DFT results

crystal  symmetry  functional  r2SCAN band gap without spin-orbit coupling [eV]
La3AcZr4O14  R-3m  r2SCAN meta-GGA  4.61